Calculated properties

* Zr(C₂O₄)(OH)₂ (C2/c), (101̄) slab, terminated by O over H: DFT (r2SCAN) outer atoms move out from slab middle (O) 0.41 Å
* BiTiRuO₆ (P312): DFT (r2SCAN) quadrupole coupling size (Ti) 6.00 MHz, highest NQR line (Ti) 1.28 MHz, field gradient Vzz (Ru) 1.09 ×10²¹ V/m², field gradient's asymmetry (Ru) 0.09, quadrupole coupling size (Ru) 12.1 MHz, highest NQR line (Ru) 3.62 MHz
* ScGaCr₂O₆ (R3), for T = 600 K: r2SCAN+U frequency below which heat is carried in 100 nm grains (50%) 115 cm-1, frequency below which heat is carried in 100 nm grains (90%) 280 cm-1
* cubic perovskite PrAlO₃, hole carriers: hybrid DFT (HSE06) Seebeck coefficient at 900 K (doping 1e+18 per cm³) 796 μV/K, Seebeck coefficient at 900 K (doping 1e+19 per cm³) 598 μV/K, Seebeck coefficient at 900 K (doping 1e+20 per cm³) 400 μV/K, Seebeck coefficient at 900 K (doping 1e+21 per cm³) 215 μV/K
* UPt (Cmcm), (001) biaxial strain, ε = +1.2%: DFT-PBEsol (remark: doubtful: a label or description may not fit the structure that was computed) net moment 0.5 μB per atom [lab value: unstrained UPt (CrB type, Cmcm): saturation moment per atom = 0.1 μB (approximate, magnetization)]
* CuAg2SnTe4 (I-42m): DFT (LDA) lowest optical phonon at the zone centre (negative if imaginary) 45.05 cm⁻¹
* Ag₈Al₃Ga₃ (Pm), ordered Pm structure with 42% unlike-atom pairs: r2SCAN+D4+SOC calculated band gap 0.0 eV
* 3C-SiC (F-43m), V on Si's site: r2SCAN with HSE06 band edges (remark: further charges may be stable) zero phonon line (hole capture at charge 0) 1.40 eV, relaxation energy (hole capture at charge 0) 0.29 eV, mean phonon energy (hole capture at charge 0) 92 meV, lower bound on the Huang Rhys factor (hole capture at charge 0) 3.1, classical barrier to nonradiative capture (hole capture at charge 0) 1.08 eV, emission peak if radiative (hole capture at charge 0) 1.11 eV
* TaNb₄C₄ (I4/m), (101) slab, terminated by Nb over C and Nb: DFT (r2SCAN) work function 3.3 eV
* NaLiBi2O6 (P21/c): hybrid DFT (HSE06) net moment 0.0 μB per atom
* MgMo₄O₈ (C2): r2SCAN+U density 5.24 g/cm³, energy above competing phases 139 meV/atom
* HfNb3Co8 (P3m1): DFT (r2SCAN) energy of formation -0.1 eV per atom
* Nb₄S₆TeSe (Pm): DFT (LDA) density of states within about 0.4 eV of the Fermi level 0.714 states/eV per atom
* β-AlGaO₃/β-Al₀.₂₅In₀.₂₅Ga₁.₅O₃ heterojunction on a (2̄01) β-Ga₂O₃ substrate: a dielectric-dependent hybrid + spin-orbit coupling (remark: this method failed a lab check: barrier for holes) hole barrier from the first layer into the second -0.303 eV
* Ti2NbAl (Cmcm): DFT (r2SCAN) plasma frequency 2.78 eV, rms Fermi velocity 2.70 ×10⁵ m/s, resistivity times mean free path 18.2 ×10⁻¹⁶ Ω m², lowest plasma frequency 2.44 eV, highest plasma frequency 3.01 eV, resistivity times mean free path along best axis 15.5 ×10⁻¹⁶ Ω m²
* C8H14ClGaN6S2 (P-1), N vacancy, site 2i at 0.2 0.93 0.91, in equilibrium with the phases into which the crystal would decompose: r2SCAN+rVV10 with HSE06 band edges formation energy with Fermi level at valence band top (charge +1) -0.18 eV, formation energy with Fermi level at valence band top (charge 0) 0.46 eV, formation energy with Fermi level at valence band top (charge -1) 3.29 eV